Simulation summary

According to r²SCAN, CaZn2 (space group Imma) has a bulk elastic modulus of 50 GPa.
According to PBEsol, SC16 GaAs (+1.6% (001) biaxial strain) has a strain energy Es of 4.319 meV atom⁻¹ and a mean in-plane stress σ∥ (positive = tensile) of 2.077 GPa.
According to r²SCAN+U, LiFePO4 (space group Pnma) (at 300 K) has a phonon frequency at 50% of cumulative κ_lat (grain size 100 nm) of 93 cm⁻¹ and a phonon frequency at 90% of cumulative κ_lat (grain size 100 nm) of 233 cm⁻¹.
According to LDA, Tl2Ni3Y (space group Cmmm) has a calculated energy gap of 0.0 eV.
At the r²SCAN level, Ba4Zr3O8Se2 (space group I4/mmm) shows a ρ_calc of 6.03 g/cm^3, a ΔE vs. competing phases of 86 meV atom⁻¹ and a cohesive energy (E_coh) of 6.37 eV atom⁻¹.
At the r²SCAN level, Sn3SbAs4 (space group Cmmm) shows a volume of 24 Å3/atom.
According to HSE06, the (010) surface of LaSiAs3 (space group Pna21) (ending in As over Si2As, from the bulk band edges) has a surface ionization potential of 5.4 eV.
According to r²SCAN, Mg8Sr3Na (space group R3m) has an electric field gradient Vzz at Na of 0.07 ×10²¹ V/m², a quadrupole asymmetry parameter for sodium of 0.00, an absolute value of eQV_zz/h at the sodium nucleus of 0.170 MHz and a Na NQR frequency ν_NQR (highest line) of 0.085 MHz.
According to r²SCAN, Zn5AuAg4 (space group P4/mmm) has a 11 component of the elastic stiffness tensor in Voigt notation of 116 GPa, a 12 component of the elastic stiffness tensor in Voigt notation of 113 GPa, a 13 component of the elastic stiffness tensor in Voigt notation of 109 GPa, a 33 component of the elastic stiffness tensor in Voigt notation of 125 GPa, a 44 component of the elastic stiffness tensor in Voigt notation of 60.7 GPa and a 66 component of the elastic stiffness tensor in Voigt notation of 64.0 GPa.
According to HISS, Co2LuGe2 (space group I4/mmm) has a density of states N(E) averaged over approximately EF ± 0.2 eV of 0.191 states/eV per atom.
According to r²SCAN, Cd3Sr3Sb4 (space group I-43d) has a heat of formation of -0.7 eV atom⁻¹.
According to r²SCAN, BiTh (space group Fm-3m) has a ρ_calc of 10.71 g/cm^3, a cohesive energy (E_coh) of 4.84 eV atom⁻¹ and a density of states at the Fermi level of 0.817 per eV per atom.